{"compound": "Fddd BaAu2P4(111) on I-42d CuInSe2(103)", "method": "r2SCAN+rVV10", "W_sep [J/m^2]": 1.11, "shortest nearest-neighbor distance across the interface [Å]": 2.23, "interface dipole barrier [eV]": -0.998}
{"compound": "hexagonal VB2(10-11) grown on rhombohedral Ba2NF(10-14)", "method": "r2SCAN+rVV10", "remark": "this method failed a lab check: work of separation", "W_sep [J/m^2]": 1.59}
{"compound": "Pm-3m TmTl(111) on Pm-3m VIr3(111)", "method": "r2SCAN+rVV10", "W_sep [J/m^2]": 3.69, "shortest nearest-neighbor distance across the interface [Å]": 2.73, "contact potential difference [eV]": -2.36}
{"compound": "hexagonal Zr5Al3C(10-10) grown on rhombohedral As(0001)", "method": "r2SCAN+rVV10", "W_sep [J/m^2]": 1.87, "shortest nearest-neighbor distance across the interface [Å]": 2.40, "contact potential difference [eV]": 0.15}